1T-S2Ta (P-3m1), under uniaxial strain of +1.2% in the [11-20] direction by r2SCAN => electronic density of states near the Fermi level (within about 0.2 eV) 0.521 states/eV per atom, mean Fermi speed 5.192 10⁵ m/s